Fe4As3PSe4 (P1, triclinic), P1 ordering, 40% unlike pairs by MACE-MPA-0 (machine-learned potential) => energy relative to the P1 order with 50% unlike pairs 0.735 meV/atom